DFT results

r2SCAN meta-GGA run on TiRhIrGe (space group I-4m2) finished: energy above the ground-state hull = 20 meV per atom, cohesive energy = 6.05 eV atom⁻¹, density of states at the Fermi level = 0.18 per eV per atom, band value of the electronic specific heat coefficient = 1.72 mJ/(mol K²), mass density = 12.13 g/cm³, ΔHf (incl. SOC) = -0.760 eV atom⁻¹
r2SCAN meta-GGA run on Ta4NiRh (space group I422) finished: energy above the ground-state hull = 42 meV per atom, cohesive energy = 7.28 eV atom⁻¹, density of states at the Fermi level = 0.77 per eV per atom, band value of the electronic specific heat coefficient = 10.86 mJ/(mol K²), mass density = 15.11 g/cm³, ΔHf (incl. SOC) = -0.306 eV atom⁻¹
r2SCAN meta-GGA run on Mo3Cr4 (space group I4/mmm) finished: energy above the ground-state hull = 152 meV per atom, cohesive energy = 4.25 eV atom⁻¹, density of states at the Fermi level = 0.25 per eV per atom, band value of the electronic specific heat coefficient = 4.06 mJ/(mol K²), mass density = 8.38 g/cm³
PBEsol+DMFT run on Mn1 Ni3 S4 (space group P-43m) finished: γel = 9.520 mJ/(mol K²)
r2SCAN+U run on YbMn4Cm3O12 (space group Pm) finished: energy above the ground-state hull = 11 meV per atom, density of states at the Fermi level = 0.22 per eV per atom, band value of the electronic specific heat coefficient = 0.63 ×10⁻⁴ k_B/K per atom, mass density = 9.41 g/cm³, total moment μ_tot = 6 μB per formula unit
r2SCAN meta-GGA run on Cu1 Mn1 S4 Zr1 (space group Imma) finished: vibrational entropy S_vib at T = 50 K = 21.0 J/(mol K), vibrational entropy S_vib at T = 100 K = 68.6 J/(mol K), vibrational entropy S_vib at T = 200 K = 154.0 J/(mol K), vibrational entropy S_vib at T = 298 K = 215.6 J/(mol K), vibrational entropy S_vib at T = 600 K = 331.8 J/(mol K), vibrational entropy S_vib at T = 1000 K = 420.0 J/(mol K)
r2SCAN+U run on B4 Ca1 Mo3 O12 (space group C2) finished: vibrational entropy S_vib at T = 50 K = 14 J/(mol K), vibrational entropy S_vib at T = 100 K = 66 J/(mol K), vibrational entropy S_vib at T = 200 K = 192 J/(mol K), vibrational entropy S_vib at T = 298 K = 302 J/(mol K), vibrational entropy S_vib at T = 600 K = 564 J/(mol K), vibrational entropy S_vib at T = 1000 K = 792 J/(mol K)
r2SCAN+rVV10 run on TaNi2Te2 (space group Pnma) finished: energy above the ground-state hull = 3 meV per atom, cohesive energy = 5.02 eV atom⁻¹, density of states at the Fermi level = 0.46 per eV per atom, band value of the electronic specific heat coefficient = 5.50 mJ/(mol K²), mass density = 9.30 g/cm³, ΔHf (incl. SOC) = -0.383 eV atom⁻¹
r2SCAN+rVV10 run on I4 Pu1 Sr1 (space group C2/m) finished: energy above the ground-state hull = 58 meV per atom, cohesive energy = 3.54 eV atom⁻¹, density of states at the Fermi level = 0.10 per eV per atom, band value of the electronic specific heat coefficient = 1.38 mJ/(mol K²), mass density = 5.29 g/cm³, ΔHf (incl. SOC) = -1.562 eV atom⁻¹
r2SCAN meta-GGA run on CaGeO3 (calcium metagermanate) (space group C2/c) finished: vibrational entropy S_vib at T = 50 K = 5.5 J/(mol K), vibrational entropy S_vib at T = 100 K = 23.0 J/(mol K), vibrational entropy S_vib at T = 200 K = 63.0 J/(mol K), vibrational entropy S_vib at T = 298 K = 96.5 J/(mol K), vibrational entropy S_vib at T = 600 K = 170.5 J/(mol K), vibrational entropy S_vib at T = 1000 K = 230.5 J/(mol K) [experiment: CaGeO3 (triclinic, P-1): standard entropy = 87.4 J/(mol K) (298 K)]
r2SCAN+rVV10 run on Ag2 Cl6 Na3 (space group R-3m) finished: energy above the ground-state hull = 46 meV per atom, cohesive energy = 3.02 eV atom⁻¹, density of states at the Fermi level = 0.63 per eV per atom, band value of the electronic specific heat coefficient = 16.3 mJ/(mol K²), mass density = 3.43 g/cm³
r2SCAN meta-GGA run on Ba2 Co1 Zn4 (space group I4/mmm) finished: energy above the ground-state hull = 135 meV per atom, cohesive energy = 2.16 eV atom⁻¹, density of states at the Fermi level = 0.40 per eV per atom, band value of the electronic specific heat coefficient = 6.65 mJ/(mol K²), mass density = 5.17 g/cm³
r2SCAN, harmonic run on orthorhombic BaZn2As2 finished: lattice vibrational entropy (r2SCAN, T = 298 K) = 195.5 J/(mol K), highest zone-centre mode frequency from r²SCAN, neglecting LO–TO splitting = 225 cm^-1, largest imaginary phonon frequency (r2SCAN, given as negative, 0 if none) = 0 cm^-1, lowest Γ-point optical phonon frequency (r2SCAN, negative if imaginary) = 50 cm^-1, mode-averaged phonon frequency ω_avg from the r2SCAN meta-GGA = 132 cm^-1, zero-point vibrational energy (ZPVE) from the r2SCAN meta-GGA = 24.5 meV per atom
r2SCAN meta-GGA run on Dy2 O14 S2 Te2 Zn1 (space group P-1) finished: vibrational entropy S_vib at T = 50 K = 38 J/(mol K), vibrational entropy S_vib at T = 100 K = 126 J/(mol K), vibrational entropy S_vib at T = 200 K = 294 J/(mol K), vibrational entropy S_vib at T = 298 K = 426 J/(mol K), vibrational entropy S_vib at T = 600 K = 722 J/(mol K), vibrational entropy S_vib at T = 1000 K = 970 J/(mol K)
PBEsol+DMFT run on Ni3 S1 (space group C2/m), P = 10 GPa finished: γel = 13.484 mJ/(mol K²)
r2SCAN meta-GGA run on FeRh12B6 (space group Im-3) finished: energy above the ground-state hull = 54 meV per atom, cohesive energy = 5.91 eV atom⁻¹, density of states at the Fermi level = 0.47 per eV per atom, band value of the electronic specific heat coefficient = 21.1 mJ/(mol K²), mass density = 10.36 g/cm³